First-principles data

| formula | symmetry | method | cell volume (Z = 2) [Å³] |
|---|---|---|---|
| Bi$_{13}$O$_{20}$ | I23 | r2SCAN | 1100 |